crystal & symmetry & theory & remark & result \\
\hline
PdRb2C2 & No. 164 & PET-OMAD-S (machine-learned potential) & - & volume of the conventional unit cell 128.9 Å³; number of formula units Z 1 \\
W2NbGe2Si4 & No. 42 & PET-OMAD-S (machine-learned potential) & - & volume of the conventional unit cell 511.9 Å³; number of formula units Z 4 \\
Ba2Ge3SiO10 & No. 12 & HSE & - & volume of the conventional unit cell 773.1 Å³; number of formula units Z 4 \\
C13H21Cl2FN2Pd & P-1 & r2SCAN+rVV10 & - & volume of the conventional unit cell (80 atoms) 748.8 Å³ \\
D022 Al3V & - & GGA-PBEsol & - & volume of the conventional unit cell (Z = 2) 115.4 Å³; volume per atom 14.42 Å³ \\
Zn2PCl2 & No. 12 & WC & - & volume of the conventional unit cell 409.3 Å³; number of formula units Z 4 \\
ordered Zr0.2Hf0.8N & No. 139 & PET-OMat-S (machine-learned potential) & - & volume of the conventional unit cell 234.9 Å³; number of atoms in the cell 20; volume per atom 11.75 Å³ \\
WMoV2O10 & No. 81 & HSE06+D3(BJ) & not the ground state & volume of the conventional unit cell 183.4 Å³; number of formula units Z 1 \\
Ni7Si3 & No. 12 & r²SCAN & - & volume of the conventional unit cell 211.8 Å³; number of formula units Z 2 \\
InB4P4Sb & No. 44 & GGA-PBEsol & - & volume of the conventional unit cell (Z = 2) 299.2 Å³; volume per atom 14.96 Å³ \\
orthorhombic SnZnN2 & No. 33 & LDA & - & volume of the conventional unit cell (Z = 4) 208.9 Å³ \\
CuCs2BrCl6 & No. 139 & GGA-PBEsol & - & volume of the conventional unit cell 582.3 Å³; number of formula units Z 2 \\